Computed values

Compound, Space group, Theory, Remark, Result
rhombohedral Cs3P7, "R32, No. 155", r2SCAN+rVV10, -, magnetic moment 0.00 μB/formula unit
orthorhombic Al2CeLaSi2, "Imm2, No. 44", DFT (PBEsol), another spin order may be lower, net magnetisation per formula unit 0.93 Bohr magnetons
orthorhombic Fe7Mn, "Cmmm, No. 65", DFT (PBEsol), another spin order may be lower, net magnetic moment 15.62 μB/formula unit
tetragonal HgMgP4Si2, "I-4, No. 82", DFT (r2SCAN), -, magnetic moment 0.00 μB per formula unit